First-principles data

r2SCAN gives Sc4BBi2 (I4/mmm) a bulk modulus of 69 GPa.
PBEsol predicts that tetragonal HfZr5Ru4 (P4/mmm) has a bulk modulus of 167 GPa.
r2SCANh predicts that cubic RbCaF3 (Pm-3m) has a bulk modulus of 56 GPa. In experiments on RbCaF3 (Pm-3m), the bulk modulus is 50.33 GPa (cubic perovskite, 298 K, adiabatic, from single-crystal elastic constants, ultrasonic pulse).
vdW-DF2, Reuss's bound, as under hydrostatic pressure predicts that orthorhombic BaMgF4 (Cmc2_1) has a bulk modulus of 55 GPa. Experimentally, BaMgF4 (Cmc21) has a bulk modulus of 60.65 GPa (orthorhombic, 293 K, adiabatic, Hill average of single-crystal constants, ultrasonic pulse).
LDA gives CaTlSeI (R3m) a bulk modulus of 29 GPa.
r2SCAN+rVV10 predicts that Sr2AgAuBi2 (P-6m2) has a bulk modulus of 46 GPa.
LDA gives defect stannite HgIn2Te4 a bulk modulus of 33 GPa. Experimentally, it has a bulk modulus of 29.9 GPa (defect stannite, single crystal, 77 K, ultrasonic).
r2SCAN gives Pd3Tl2S2 (R-3m) a bulk modulus of 61 GPa.
r2SCAN predicts that potarite (PdHg) (P4/mmm) has a bulk modulus of 130 GPa.
r2SCAN gives orthorhombic GaAl2P3 (Pmn2_1) a bulk modulus of 90 GPa.
PET-OMat-S (machine-learned potential) gives rhombohedral Be2NiPdO6 (R3) a bulk modulus of 96 GPa.
r2SCAN gives Zr3Ta4 (I4/mmm) a bulk modulus of 131 GPa.
r2SCAN gives orthorhombic In5S5Br (Pmn2_1) a bulk modulus of 37 GPa.
r2SCAN+U predicts that tetragonal Sr3TiVO7 (I4mm) has a bulk modulus of 149 GPa.
r2SCAN gives La2FeGa2Ge4 (I4/mmm) a bulk modulus of 76 GPa.
r2SCAN+U+rVV10 gives rhombohedral Ti3W(PO4)6 (R3) a bulk modulus of 54 GPa.
r2SCAN predicts that orthorhombic NbRuSi (Pnma) has a bulk modulus of 242 GPa.
r2SCAN gives orthorhombic Li2Ga (Cmcm) a bulk modulus of 35 GPa.
r2SCAN predicts that Cs2HgB9Se9 (P-1) has a bulk modulus of 12 GPa.
r2SCAN predicts that rhombohedral Sr6Mg7 (R-3m) has a bulk modulus of 22 GPa.
r2SCAN gives monoclinic Y2CoSn2 (C2/m) a bulk modulus of 77 GPa.
r2SCAN+rVV10 predicts that monoclinic Hf3SnO8 (P2) has a bulk modulus of 187 GPa.
r2SCAN gives RbPt2S3 (R-3m) a bulk modulus of 36 GPa.
r2SCAN predicts that ScRhIrZn (Pmmm) has a bulk modulus of 184 GPa.
HSE12s predicts that orthorhombic Ta3Pd (Cmmm) (at a pressure of 8 GPa) has a bulk modulus of 242 GPa.
r2SCAN predicts that monoclinic Sr2Ga2Sn3 (C2/m) has a bulk modulus of 44 GPa.
r2SCAN+rVV10 gives triclinic C20H10N4O2 (P-1) a bulk modulus of 18 GPa.
r2SCAN predicts that tetragonal HfZr3Zn4 (P4/mmm) has a bulk modulus of 118 GPa.
r2SCAN predicts that trigonal BaAl2Ti2O8 (P-3) has a bulk modulus of 77 GPa.
MACE-MPA-0 (machine-learned potential) gives hexagonal Ga2AsTe (P6_3/mmc) a bulk modulus of 58 GPa.
r2SCAN+rVV10 gives tetragonal In2SnS (I-42d) a bulk modulus of 46 GPa.
r2SCAN predicts that tetragonal LaTiPt2Zn (I-4m2) has a bulk modulus of 124 GPa.